Within DFT-HSE06, CuZnAl2GeSi2BN8 (Pc) is found to have a theoretical bandgap of 3.65 eV.

Within DD-r2SCANH, monoclinic MgB₂SeS₃ (Cm, monoclinic) (+2.25% biaxial (100) strain at constant perpendicular cell length) is found to have a theoretical bandgap of 3.41 eV.